First-principles data

Crystal	Space group	Functional	Remark	Result
Pd₃P₂S₈	No. 164	RPBE	it relaxed far from the starting structure	unit cell volume 517.4 Å³; number of formula units Z 1; volume per atom 39.80 Å³
B2 KCl	Pm-3m	PBEsol	-	unit cell volume (Z = 1) 51.89 Å³